Simulation summary

r2SCAN+rVV10 and r2SCAN gives ZrNI in R-3m a strongest IR peak position of 438 1/cm, a maximum IR mode intensity of 2561 km/mol, a ΣI_IR of 3050 km/mol and a highest longitudinal-optic (LO) polar mode frequency of 666 1/cm. DFT (r2SCAN) gives the (01-12) facet of SRO in R-3c (terminated by O over Ru) a WF of 4.8 eV. When SrRuO3 (Pnma) is measured, the work function is 4.95 eV. DFT (r2SCAN) predicts that PtPd2Sr6N in P21/c has a worst-axis resistivity scaling figure of merit ρ_0 × λ of 42.9 ×10⁻¹⁶ Ω m². DFT (r2SCAN) predicts that the (103) facet of Fe2YGe2 in I4/mmm (terminated by Fe over Ge) has a displacement of surface iron atoms away from the middle of the slab of -0.46 angstrom.